Computed values

Task: estimate the DFT (r2SCAN) result for Zr2InGa2 (space group P4/mbm).
Answer: shortest Ga–Ga distance 2.43 Å, first-neighbor distance r(In–Ga) 2.76 Å and first-neighbor distance r(Zr–Ga) 2.80 Å

Task: estimate the DFT (r2SCAN) result for Rb6ThF12 (rubidium thorium fluoride) (space group R-3, #148).
Answer: first-neighbor distance r(Th–F) 2.24 Å, shortest F–F distance 2.42 Å and first-neighbor distance r(Rb–F) 2.74 Å